First-principles data

compound; space group; system; method; remark; result
NaVO2F2; P21, No. 4; -; DFT (r2SCAN); signs depend on the cell's orientation; "linear electrooptic coefficient r22 (ionic term) 56.0 pm/V; linear electrooptic coefficient r12 (ionic term) 4.88 pm/V; linear electrooptic coefficient r61 (ionic term) 1.35 pm/V; linear electrooptic coefficient r52 (ionic term) -1.47 pm/V; linear electrooptic coefficient r32 (ionic term) 1.73 pm/V; linear electrooptic coefficient r43 (ionic term) -0.91 pm/V"
BaSi2O2N2; Cmc21; -; DFT (r2SCAN); -; "switching energy barrier ΔE (upper limit) 273 meV/atom; upper bound to the double-well depth of the polar distortion 273 meV/atom; ideal polarisation reversal field (upper limit) 217 MV/cm; energy of the nonpolar reference structure relative to the polar phase 273 meV/atom"
glassy 76.5HfO2-14.8La2O3-8.6Al2O3 (mol%); -; -; r2SCAN+rVV10; a learned potential made the glass; "density ρ 7.785 g cm⁻³; Young's modulus (Y) 118.740 GPa; avg. CN of cations 6.219; bond length averaged over all bonds 2.181 angstrom; formation energy -3.691 eV atom⁻¹"
Sc2CuGe; P21/m, No. 11; -; DFT (r2SCAN); -; net spin moment 0.2 Bohr magnetons per atom
InCdVBr6; P312; -; SevenNet-l3i5 (machine-learned potential); -; "elastic stiffness constant C44 6.88 GPa; Hill-averaged Poisson ratio 0.308; longitudinal acoustic velocity (polycrystalline average) 2.437 km/s; transverse sound velocity vt of the polycrystalline aggregate 1.283 km/s; elastic Debye temperature θD 133.3 K"
zincblende indium(III) arsenide; -; F-for-As substitution, at the chemical potential limit most favorable to the defect; r2SCAN+rVV10 with HSE06 band edges; further charges may be stable; ΔHf (EF = E_VBM + Eg/2) 1.30 eV
Cs2TaAt6; I4/mmm; -; hybrid DFT (HSE06); -; magnitude of the largest Ta magnetic moment within atomic spheres 0.73 μB
CaBiF6; P-3, No. 147; -; DFT (PBEsol); -; computed band gap 0.0 eV